crystal & symmetry & theory & result \\
\hline
GaN2Ti & P3m1, No. 156 & DFT-r2SCAN & cell volume 834.4 Å³; number of atoms in the cell 80; volume per atom 10.43 Å³ \\
Mg2Zn4SSe5 & P3m1 & PET-OMAD-S (machine-learned potential) & cell volume (Z = 1) 276.0 Å³ \\
Bi4Cd2SrYb & I4mm, No. 107 & r2SCAN+rVV10 & cell volume (16 atoms) 469.4 Å³; volume per atom 29.34 Å³ \\
Au2Ga2Y & P4/nmm, No. 129 & DFT-r2SCAN & cell volume 195.7 Å³; number of formula units Z 2 \\
MgCd2S3 & P3m1 & DFT (LDA) & cell volume 138.6 Å³; number of formula units Z 1 \\
Ge3Si & P3m1, No. 156 & DFT-PBEsol & cell volume 177.1 Å³; number of formula units Z 2; volume per atom 22.14 Å³ \\
alpha-CTa2 & P-3m1, No. 164 & DFT-r2SCAN & cell volume (Z = 1) 41.52 Å³ \\
In2SeTe & P-3m1, No. 164 & rev-vdW-DF2 & cell volume 264.8 Å³; number of formula units Z 2 \\
EuBi3V4O16 & P-4m2 & DFT-r2SCAN & cell volume (Z = 1) 341.3 Å³; volume per atom 14.22 Å³ \\
HfPd7 & Fm-3m & PET-OMat-S (machine-learned potential) & cell volume (Z = 4) 503.0 Å³; volume per atom 15.72 Å³ \\
MnPtTe2 & P-3m1, No. 164 & MACE-MPA-0 (machine-learned potential) & cell volume 91.52 Å³; number of formula units Z 1 \\
AcAlO3 & Pm-3m, No. 221 & DFT-r2SCAN & cell volume (5 atoms) 57.65 Å³; volume per atom 11.53 Å³ \\
Ba3CoN3 & P6_3/m, No. 176 & DFT-r2SCAN & cell volume (Z = 2) 319.2 Å³ \\
La2Al2Ge3 & C2/m & r2SCAN+rVV10 & cell volume (28 atoms) 661.6 Å³; volume per atom 23.63 Å³ \\
BiInO8Ta2 & P-1, No. 2 & MACE-MPA-0 (machine-learned potential) & cell volume 316.4 Å³; number of atoms in the cell 24; volume per atom 13.18 Å³ \\
CHgN2 & P2_1/c, No. 14 & r2SCAN+rVV10 & cell volume (Z = 4) 240.2 Å³ \\
V2Pd2N & R-3m & DFT-r2SCAN & cell volume (hexagonal axes, 15 atoms) 184.8 Å³ \\
K2Mg5SnO8 & R-3m & r2SCAN+rVV10 & cell volume (hexagonal axes) 1074 Å³; number of formula units Z 6 \\
Cd2GeP4Si & I-4, No. 82 & DFT-HSE06 & cell volume (16 atoms) 349.6 Å³ \\
AuMnSb & P4/nmm, No. 129 & DFT (LDA) & cell volume 115.8 Å³; number of formula units Z 2 \\
PdSi & P2_13, No. 198 & DFT-r2SCAN & cell volume (Z = 4) 113.4 Å³ \\
S2SbSn6Te3 & C2/m, No. 12 & r2SCAN+rVV10 & cell volume (Z = 2) 681.1 Å³ \\
Ag2CuS2Se2Si & C2, No. 5 & PET-MAD-S 1.6 (machine-learned potential) & cell volume 345.9 Å³; number of atoms in the cell 16; volume per atom 21.62 Å³ \\
GeKLiP4Zn & I-4, No. 82 & DFT-r2SCAN & cell volume 375.2 Å³; number of atoms in the cell 16; volume per atom 23.45 Å³ \\
Ba2SrLa3Ca6 & I4mm & vdW-DF3-opt1 & cell volume 1004 Å³; number of atoms in the cell 24 \\
half-Heusler BiLuPd & - & DFT-HSE06 & cell volume (Z = 4) 289.3 Å³; volume per atom 24.11 Å³ \\
CdPb3Te4 & I4/mmm, No. 139 & DFT-PBEsol & cell volume 1020 Å³; number of atoms in the cell 32 \\
AlBP2 & P-6m2, No. 187 & rVV10 & cell volume 87.49 Å³; number of formula units Z 1 \\
Sr5SSe4 & I4/mmm & DFT-PBEsol & cell volume 582.3 Å³; number of formula units Z 2 \\
CaZnCdGaAl & C2 & BEEF-vdW & cell volume (10 atoms) 216.3 Å³ \\
GePd6Pt & Cmmm, No. 65 & DFT-r2SCAN & cell volume 239.2 Å³; number of formula units Z 2; volume per atom 14.95 Å³ \\
Ag2GaLa2Si & P3m1, No. 156 & DFT-r2SCAN & cell volume (Z = 1) 145.5 Å³ \\